{"formula": "As2La6Se3Sn", "sg": "C2/m, no. 12", "xc": "r2SCAN+rVV10", "bare Drude plasma energy [eV]": 3.32, "lowest of the three principal unscreened plasma energies [eV]": 3.24, "lowest plasmon energy [eV]": 11.64, "solar absorptance of an opaque sample [%]": 66, "T_vis of a 10 nm film [%]": 56, "hyperbolic bandwidth [eV]": 0.00}
{"formula": "AgAl3Ca", "sg": "I4mm, no. 107", "xc": "r2SCAN", "bare Drude plasma energy [eV]": 5.40, "lowest of the three principal unscreened plasma energies [eV]": 4.92, "lowest plasmon energy [eV]": 12.70, "plasmonic figure of merit −ε′/ε″ at 633 nm": 0.00, "solar absorptance of an opaque sample [%]": 40, "T_vis of a 10 nm film [%]": 21}
{"formula": "IrLa2", "sg": "Pnma, no. 62", "xc": "r2SCAN", "bare Drude plasma energy [eV]": 2.90, "lowest of the three principal unscreened plasma energies [eV]": 2.53, "lowest plasmon energy [eV]": 10.66, "solar absorptance of an opaque sample [%]": 48, "T_vis of a 10 nm film [%]": 30, "hyperbolic bandwidth [eV]": 0.00}
{"formula": "Al5CuPdSr", "sg": "Imm2, no. 44", "xc": "r2SCAN", "bare Drude plasma energy [eV]": 5.23, "lowest of the three principal unscreened plasma energies [eV]": 4.77, "lowest plasmon energy [eV]": 14.19, "solar absorptance of an opaque sample [%]": 38, "T_vis of a 10 nm film [%]": 16, "hyperbolic bandwidth [eV]": 0.00}
{"formula": "Cu2Ge2Y", "sg": "P4/nmm, no. 129", "xc": "r2SCAN", "bare Drude plasma energy [eV]": 4.97, "lowest of the three principal unscreened plasma energies [eV]": 4.49, "lowest plasmon energy [eV]": 15.60, "solar absorptance of an opaque sample [%]": 40, "T_vis of a 10 nm film [%]": 24, "hyperbolic bandwidth [eV]": 0.00}
{"formula": "AgGeRhSr", "sg": "P4/nmm, no. 129", "xc": "r2SCAN", "bare Drude plasma energy [eV]": 4.11, "lowest of the three principal unscreened plasma energies [eV]": 3.12, "lowest plasmon energy [eV]": 11.27, "plasmonic figure of merit −ε′/ε″ at 633 nm": 0.34, "solar absorptance of an opaque sample [%]": 47, "T_vis of a 10 nm film [%]": 38}
{"formula": "CeIr2Ge2", "sg": "P4/nmm", "xc": "r2SCAN", "bare Drude plasma energy [eV]": 3.40, "lowest of the three principal unscreened plasma energies [eV]": 1.83, "lowest plasmon energy [eV]": 17.40, "solar absorptance of an opaque sample [%]": 45, "T_vis of a 10 nm film [%]": 23, "hyperbolic bandwidth [eV]": 0.00}
{"formula": "Ba2Mo2N5", "sg": "C2/m, no. 12", "xc": "r2SCAN", "bare Drude plasma energy [eV]": 1.64, "lowest of the three principal unscreened plasma energies [eV]": 0.18, "lowest plasmon energy [eV]": 0.96, "threshold photon energy ħω_ib for interband absorption [eV]": 1.40, "width of the transparent window on the high-energy side of the plasmon [eV]": 0.44, "solar absorptance of an opaque sample [%]": 71}